formula; space group; method; result
Na3SCl; R3c, rhombohedral; r2SCAN+rVV10; net magnetic moment 0.00 μB/formula unit
Sc3In; Pm-3m; r2SCAN; magnetic moment per formula unit 1.90 μB